DFT results

[DFT-PBEsol] chalcopyrite GeMnP2: cell volume V (Z = 4) = 308.3 Å³
[DFT-r2SCAN] cubic cesium scandium silver hydride Cs2ScAgH6 in Fm-3m: unit cell volume (Z = 4) = 659.3 Å³, volume per atom = 16.48 Å³
[DFT-PBEsol] trigonal zirconium tantalum tungsten carbide ZrTaWC3 in P3m1: conventional cell volume = 67.08 Å³, number of formula units Z = 1
[DFT-r2SCAN] hexagonal sodium thallium selenide NaTlSe2 in P-6m2: conventional cell volume = 117.0 Å³, number of atoms in the cell = 4, volume per atom = 29.25 Å³
[SevenNet-l3i5 (machine-learned potential)] cubic strontium magnesium oxide Sr3MgO in Pm-3m: volume of the unit cell = 155.4 Å³, number of atoms in the cell = 5, volume per atom = 31.08 Å³
[SCAN+rVV10] monoclinic CdISb in P21/m: unit cell volume (6 atoms) = 231.3 Å³
[r²SCAN+rVV10] trigonal cesium rubidium palladium carbide CsRbPdC2 in P3m1: unit-cell volume = 136.7 Å³, number of formula units Z = 1, volume per atom = 27.34 Å³
[DFT-PBE] tetragonal yttrium rhodium iridium silicide YRhIrSi2 in P4/nmm: cell volume = 165.4 Å³, number of formula units Z = 2
[optB86b-vdW] LiRhSe2 in P-3m1: volume of the conventional unit cell (4 atoms) = 71.32 Å³, volume per atom = 17.83 Å³
[DFT-PBE] rhombohedral Mo-Ru compound Mo2Ru3 in R-3m: unit cell volume (hexagonal axes, Z = 3) = 219.8 Å³
[r²SCAN+rVV10] trigonal yttrium scandium telluride Y2Sc4Te9 in P-3c1: cell volume (Z = 2) = 954.6 Å³
[DFT (LDA)] bcc Ni: unit cell volume = 20.20 Å³, number of atoms in the cell = 2
[DFT-PBEsol] hexagonal manganese molybdenum phosphide MnMoP2 in P63/mmc: volume of the unit cell (8 atoms) = 104.6 Å³, volume per atom = 13.08 Å³
[DFT-r2SCAN] orthorhombic CCo2HfSi in Cmcm: volume of the conventional unit cell = 236.6 Å³, number of formula units Z = 4
[DFT-PBEsol] hexagonal hafnium nitride HfN in P63/mmc (remark: doubtful: two programs disagree under PBEsol): unit-cell volume = 45.34 Å³, number of atoms in the cell = 4
[DFT-r2SCAN] tetragonal V-Ni-Au compound V2NiAu in P4/mmm: unit cell volume (Z = 1) = 54.56 Å³, volume per atom = 13.64 Å³
[DFT-r2SCAN] orthorhombic zirconium nickel phosphide ZrNiP2 in Pnma: unit cell volume (16 atoms) = 243.2 Å³, volume per atom = 15.20 Å³
[MACE-MPA-0 (machine-learned potential)] orthorhombic Mn-Ni-Ga compound MnNi5Ga2 in Fmmm (remark: doubtful: it relaxed to a cell whose proportions differ from the given one's by over 8%): unit-cell volume = 382.6 Å³, number of formula units Z = 4
[SG4] cubic Y-Pd-Au compound YPdAu4 in F-43m: unit-cell volume (24 atoms) = 444.6 Å³
[MACE-MPA-0 (machine-learned potential)] orthorhombic BiO2Sb3Sr8 in Amm2: unit cell volume = 875.0 Å³, number of formula units Z = 2
[DFT-PBE] trigonal magnesium zinc telluride MgZnTe2 in P3m1: volume of the conventional unit cell = 383.7 Å³, number of atoms in the cell = 12
[DFT-r2SCAN] orthorhombic indium tantalum nitride InTa3N6 in Ibca: unit cell volume (80 atoms) = 965.6 Å³
[DFT (LDA)] trigonal mercury phosphide HgP2 in P-3m1 (remark: doubtful: it relaxed to a cell whose proportions differ from the given one's by over 8%): unit cell volume (3 atoms) = 60.57 Å³
[MACE-MPA-0 (machine-learned potential)] triclinic zirconium hafnium titanium oxide ZrHf2TiO8 in P-1: conventional cell volume = 148.2 Å³, number of formula units Z = 1